Computed values

rhombohedral LuTlTe$_{2}$ (R$\bar{3}$m, rhombohedral), antisite tellurium on the thallium sublattice; HSE06; E(0/−) - E$_{VBM}$: 0.00 eV; E$_{CBM}$ - E(0/−): 0.96 eV
amorphous Al2O3, Li on Al's site, mean over sites; HSE06 (remark: this method missed its lab check; a learned potential made the glass); vertical charge transition level above the VBM, charge -1 to -2: 3.68 eV; -1 → -2 charge transition level below the conduction band bottom, atoms fixed in the relaxed structure of charge state -1: 1.78 eV
rhombohedral RhKO$_{2}$ (R$\bar{3}$m, rhombohedral); r2SCAN shifted to the HSE06 gap; long-wavelength limit of the optical refractive index n$_{∞}$: 2.29; electronic dielectric constant: 5.24; index of refraction n for 589 nm light: 2.39; long-wavelength birefringence: 0.338; refractive-index anisotropy at 589 nm: 0.411; Abbe no.: 16
a-ZrSiO$_{4}$, phosphorus atom occupying a silicon site; HSE06 (remark: this method failed its lab check; a learned potential made the glass; the carrier often lies away from the defect); σ of ε(+1/0) − E$_{VBM}$ over sites: 0.23 eV; σ of ε(0/-1) − E$_{VBM}$ over sites: 0.49 eV
CsLiTeBr4Cl2 (C2); PBEsol; unit-cell parameter a: 6.770 Å; length of lattice vector b: 11.96 Å; c lattice constant: 7.946 Å; crystallographic density D$_{x}$: 3.399 g/cm^3; mean nearest-neighbour distance: 2.703 Å; lattice parameter β (conventional cell): 92.41 °
Ca2RhCu2 (Immm); r2SCAN; unscreened Drude plasma frequency ħω_p: 4.45 eV; minimum principal-axis bare plasma energy ħω_p,min: 3.43 eV; lowest plasmon frequency: 7.25 eV; Q$_{LSP}$ (−ε′/ε″) at 633 nm: 0.23; solar absorptance at zero transmittance: 43 %; T$_{vis}$ of a 10 nm film: 30 %
monoclinic CuNaO$_{2}$ (C2/m, monoclinic); r2SCAN + SOC (remark: The undoped crystal's own electrons and holes change the coefficient by 10 μV/K or more up to 10¹⁸ per cm³ at 600 K and up to 10¹⁹ at 900 K, and the second set's often at heavier doping and lower temperature too. Those values, of which some even have their sign reversed, hang on the gap, and on giving electrons and holes the same relaxation time. r2SCAN usually makes a gap too narrow. HSE06 gives these bands a gap of 2.52 eV); thermopower S (undoped, best-conducting direction, 600 K): -352 μV K⁻¹; thermopower S (undoped, best-conducting direction, 900 K): -231 μV K⁻¹; intrinsic S at T = 600 K along the principal axis with the second-largest σ: -804 μV K⁻¹; intrinsic S at T = 900 K along the principal axis with the second-largest σ: -588 μV K⁻¹; undoped Seebeck coefficient along the third-best conducting direction at 600 K: 357 μV K⁻¹; undoped Seebeck coefficient along the third-best conducting direction at 900 K: 316 μV K⁻¹
tetragonal Al$_{5}$Pd$_{4}$Nb (P4/mmm, tetragonal); r2SCAN; density of electronic states at ε$_{F}$: 0.33 per eV per atom